Simulation summary

crystal; symmetry; functional; electronic density of states at the Fermi level N(E_F) [per eV per atom]
Ba₂SrPt₂ intermetallic; P4/mbm, No. 127; r²SCAN; 0.31
copper manganese chromium selenide (CuMnCrSe₄); Imma, No. 74; r²SCAN; 0.29
strontium rhodium germanide (Sr₂Rh₃Ge₂); Pmma, No. 51; r²SCAN; 0.50
ordered CaZn₂In₁.₅Al₀.₅; P4̄m2, No. 115; r²SCAN; 0.36
scandium nickel boride (ScNi₂B); P6₂22, No. 180; r²SCAN; 0.19
Pd₆PtZn₅ intermetallic; Immm, No. 71; r²SCAN; 0.28
ZrSbSe; Immm, No. 71; r²SCAN; 0.17
Pd₅AuZn₆ intermetallic; Cmmm, No. 65; r²SCAN; 0.23
strontium nitride (Sr₃N₂); R3̄, No. 148; r²SCAN; 0.029
V3Rh3Ir2; Immm; r²SCAN; 0.80
Ta₅Mn₄Pd intermetallic; P4/mmm, No. 123; r²SCAN; 0.32
europium platinum germanide (EuPtGe₃); I4mm, No. 107; r²SCAN; 0.38
V₇Fe intermetallic; I4/mmm, No. 139; r²SCAN; 1.04
Ba₄Cu₃Zn intermetallic; Pmm2, No. 25; r²SCAN; 0.70
lanthanum cerium yttrium nitride (La₂Ce₃YN₆); C2/m, No. 12; r²SCAN; 0.56
actinium hydride (Ac₂H₅); I4₁/amd, No. 141; r²SCAN; 0.13
Y4InSi; P21/m; r²SCAN; 0.60
Mg₄Rh₂PdAu intermetallic; R3̄m, No. 166; r²SCAN; 0.18
cesium sodium plutonium iodide (Cs₃NaPu₂I₉); C2/m, No. 12; r2SCAN+U; 0.56
IrIn₅ intermetallic; Pmma, No. 51; r²SCAN; 0.33
B2 HfPd; -; r²SCAN; 0.83
Hf₂Zn₂In intermetallic; P4/mbm, No. 127; r²SCAN; 0.46
tantalum rhenium silicide (TaReSi); P6̄2m, No. 189; r²SCAN; 0.73
MgAg₁₄In intermetallic; Amm2, No. 38; r²SCAN; 0.32